{"compound": "Cs2Ca2PAs", "space_group": "P4mm", "method": "MACE-MPA-0 (machine-learned potential)", "shear modulus (Hill average) [GPa]": 11.42, "Young's modulus (Hill average) [GPa]": 29.54, "elastic constant C11 [GPa]": 49.43, "elastic constant C12 [GPa]": 11.24, "elastic constant C13 [GPa]": 17.80, "elastic constant C33 [GPa]": 27.17}